DFT results

Q: What does PBEsol+SOC give for WRh3 (P63/mmc)?
A: The resistivity at 300 K with current parallel to a is 22 μΩ·cm and the resistivity parallel to c at 300 K is 18 μΩ·cm.